ferroelectric LiTaO3 was studied in r²SCAN, where its per-atom electron population of the occupied Ta(5d) states equals 2.3, its occupied Ta 5d band centre relative to the VBM equals -3.41 eV, its per-atom electron population of the occupied O(2p) states equals 5.0 and its occupied O 2p band centre relative to the VBM equals -1.96 eV.

Within r²SCAN, Ti10Ge7 in P-31m is found to have a per-atom electron population of the occupied Ti(3d) states of 3.0, a barycentre of the filled part of the Ti 3d band referenced to the Fermi energy of -1.58 eV, a per-atom electron population of the occupied Ge(4s) states of 1.4, a barycentre of the filled part of the Ge 4s band referenced to the Fermi energy of -9.02 eV, a per-atom electron population of the occupied Ge(4p) states of 3.2 and a barycentre of the filled part of the Ge 4p band referenced to the Fermi energy of -3.01 eV.

YScNi2Al4 in Amm2 was studied in r²SCAN, where its per-atom electron population of the occupied Y(4d) states equals 2.3, its barycentre of the filled part of the Y 4d band referenced to the Fermi energy equals -2.31 eV, its per-atom electron population of the occupied Sc(3d) states equals 1.8, its barycentre of the filled part of the Sc 3d band referenced to the Fermi energy equals -1.76 eV, its per-atom electron population of the occupied Ni(3d) states equals 8.9 and its barycentre of the filled part of the Ni 3d band referenced to the Fermi energy equals -2.21 eV.

Y7Pd2Te2 in Imm2 was studied in r²SCAN, where its per-atom electron population of the occupied Te(5p) states equals 4.5 and its barycentre of the filled part of the Te 5p band referenced to the Fermi energy equals -4.17 eV.

Within r2SCAN+rVV10, SrCdBi2 in I4/mmm is found to have a per-atom electron population of the occupied Cd(4d) states of 10, a barycentre of the filled part of the Cd 4d band referenced to the Fermi energy of -9.47 eV, a per-atom electron population of the occupied Bi(6s) states of 1.9, a barycentre of the filled part of the Bi 6s band referenced to the Fermi energy of -10.88 eV, a per-atom electron population of the occupied Bi(6p) states of 4.1 and a barycentre of the filled part of the Bi 6p band referenced to the Fermi energy of -2.30 eV.

Hf5CuSb3 in P63/mcm was studied in r²SCAN, where its per-atom electron population of the occupied Hf(5d) states equals 3.3, its barycentre of the filled part of the Hf 5d band referenced to the Fermi energy equals -2.35 eV, its per-atom electron population of the occupied Cu(3d) states equals 9.6, its barycentre of the filled part of the Cu 3d band referenced to the Fermi energy equals -3.57 eV, its per-atom electron population of the occupied Sb(5s) states equals 1.4 and its barycentre of the filled part of the Sb 5s band referenced to the Fermi energy equals -10.70 eV.

Ta2CuSi in Amm2 was studied in r²SCAN, where its per-atom electron population of the occupied Ta(5d) states equals 4.2, its barycentre of the filled part of the Ta 5d band referenced to the Fermi energy equals -2.40 eV, its per-atom electron population of the occupied Cu(3d) states equals 9.6, its barycentre of the filled part of the Cu 3d band referenced to the Fermi energy equals -4.12 eV, its per-atom electron population of the occupied Si(3p) states equals 3.1 and its barycentre of the filled part of the Si 3p band referenced to the Fermi energy equals -3.99 eV.

Within r²SCAN, Al2Sn(BO3)2F2 in I41/amd is found to have a per-atom electron population of the occupied Al(3p) states of 0.6, an occupied Al 3p band centre relative to the VBM of -5.59 eV, a per-atom electron population of the occupied Sn(5s) states of 1.7, an occupied Sn 5s band centre relative to the VBM of -3.24 eV, a per-atom electron population of the occupied Sn(5p) states of 1.1 and an occupied Sn 5p band centre relative to the VBM of -1.96 eV.

Within r²SCAN, Ho5Tl3 in I4/mcm is found to have a per-atom electron population of the occupied Ho(5d) states of 1.9, a barycentre of the filled part of the Ho 5d band referenced to the Fermi energy of -1.64 eV, a per-atom electron population of the occupied Tl(6s) states of 1.3, a barycentre of the filled part of the Tl 6s band referenced to the Fermi energy of -7.05 eV, a per-atom electron population of the occupied Tl(6p) states of 2.6 and a barycentre of the filled part of the Tl 6p band referenced to the Fermi energy of -1.74 eV.

LaAg3Si2 in C2/m was studied in r²SCAN, where its per-atom electron population of the occupied La(5d) states equals 2.2, its barycentre of the filled part of the La 5d band referenced to the Fermi energy equals -2.35 eV, its per-atom electron population of the occupied La(4f) states equals 0.2, its barycentre of the filled part of the La 4f band referenced to the Fermi energy equals -1.68 eV, its per-atom electron population of the occupied Ag(4d) states equals 9.8 and its barycentre of the filled part of the Ag 4d band referenced to the Fermi energy equals -5.16 eV.

Within r²SCAN, V5Co8 in R-3m is found to have a per-atom electron population of the occupied V(3d) states of 4.0, a barycentre of the filled part of the V 3d band referenced to the Fermi energy of -2.07 eV, a per-atom electron population of the occupied Co(3d) states of 7.8 and a barycentre of the filled part of the Co 3d band referenced to the Fermi energy of -2.77 eV.

Ga2GePo in I-42d was studied in r2SCAN+rVV10, where its per-atom electron population of the occupied Ge(4p) states equals 2.9, its barycentre of the filled part of the Ge 4p band referenced to the Fermi energy equals -3.00 eV, its per-atom electron population of the occupied Po(6p) states equals 4.0 and its barycentre of the filled part of the Po 6p band referenced to the Fermi energy equals -3.13 eV.